DFT results

GGA-PBE run on Pd₃Sr in No. 221 finished: calculated density = 8.82 g cm⁻³, E_compound − E_competing phases = 155 meV atom⁻¹, E_coh per atom = 3.54 eV per atom, density of states at the Fermi level = 0.81 per eV per atom
r²SCAN run on NbCsO₂F₂ in No. 38 finished: calculated density = 4.73 g cm⁻³, E_coh per atom = 5.54 eV per atom
r²SCAN run on CaGaO₄B in No. 37 finished: calculated density = 3.26 g cm⁻³, E_compound − E_competing phases = 10 meV atom⁻¹, E_coh per atom = 5.92 eV per atom
r2SCAN+rVV10 run on SnS in R3m finished: calculated density = 5.10 g cm⁻³, E_coh per atom = 3.70 eV per atom [lab value: SnS (Pnma): cohesive energy 682 kJ/mol (heats of formation); SnS (orthorhombic, Pnma): density 5.22 g/cm³ (298 K)]
GGA-PBEsol run on Ti₃Ru₂ in No. 139 finished: calculated density = 7.928 g cm⁻³, nearest-neighbor distance averaged over all atoms = 2.625 Å, unit-cell parameter a = 3.051 Å, unit-cell edge length c = 15.56 Å, mean distance d_avg of the 14 nearest atoms from the Ti site = 2.844 Å
r²SCAN run on double perovskite RuLuSr₂O₆ finished: calculated density = 6.81 g cm⁻³, E_compound − E_competing phases = -43 meV atom⁻¹, E_coh per atom = 5.87 eV per atom
r²SCAN run on IrCePN in No. 129 finished: calculated density = 9.52 g cm⁻³, E_compound − E_competing phases = 6 meV atom⁻¹, E_coh per atom = 6.11 eV per atom, density of states at the Fermi level = 0.46 per eV per atom
r2SCAN+rVV10 run on Li2PtF in P63/mmc finished: calculated density = 8.85 g cm⁻³, E_compound − E_competing phases = 49 meV atom⁻¹, E_coh per atom = 4.41 eV per atom, density of states at the Fermi level = 0.14 per eV per atom
r2SCAN+rVV10 run on ZrSF2 in C2/m finished: calculated density = 4.00 g cm⁻³, E_compound − E_competing phases = 121 meV atom⁻¹, E_coh per atom = 5.82 eV per atom
GGA-PBEsol run on NaKTe in No. 129 finished: calculated density = 3.069 g cm⁻³, nearest-neighbor distance averaged over all atoms = 3.244 Å, unit-cell parameter a = 4.984 Å, unit-cell edge length c = 8.263 Å, mean distance d_avg of the 4 nearest atoms from the Na site = 3.118 Å
r²SCAN run on Mn8Al3B6 in Cmmm finished: calculated density = 5.66 g cm⁻³, E_compound − E_competing phases = 31 meV atom⁻¹, E_coh per atom = 4.72 eV per atom, density of states at the Fermi level = 0.39 per eV per atom
r²SCAN run on lutetium oxysulfide (Lu₂O₂S) in No. 194 finished: calculated density = 8.93 g cm⁻³, E_compound − E_competing phases = -92 meV atom⁻¹, E_coh per atom = 6.91 eV per atom [lab value: Lu2O2S (hexagonal, P-3m1): density 9.02 g/cm³]
r2SCAN+U run on TaNiO₄ in No. 13 finished: calculated density = 8.10 g cm⁻³, E_compound − E_competing phases = 97 meV atom⁻¹
r²SCAN run on Ag₃F₈ in No. 2 finished: calculated density = 4.75 g cm⁻³
GGA-PBEsol run on hexagonal silver oxide finished: calculated density = 9.373 g cm⁻³, nearest-neighbor distance averaged over all atoms = 2.296 Å, unit-cell parameter a = 3.085 Å, unit-cell edge length c = 4.980 Å, mean distance d_avg of the 6 nearest atoms from the O site = 2.296 Å [lab value: a = 3.072, c = 4.941 Å (CdI2 type, phase obtained at high temperature and pressure); Ag2O (cubic, Pn-3m): density 7.2 g/cm³ (298 K)]
r2SCAN+U run on ReMoN₂F₄ in No. 44 finished: calculated density = 5.07 g cm⁻³, E_compound − E_competing phases = 150 meV atom⁻¹